Compound & Space group & Case & Method & Mean electron mass [electron masses] \\
\hline
LaOBr & P4/nmm & on the lattice of YOBr & HSE06+D3 & 0.58 \\
rhombohedral Mg$_3$Cd$_4$Se$_7$ & No. 160 & - & r2SCAN & 0.16 \\
rhombohedral SbSiSe$_3$ & No. 148 & - & r2SCAN+rVV10 & 0.20 \\
Fe2V3O8 & Cmc21 & - & r2SCAN+U & 22.00 \\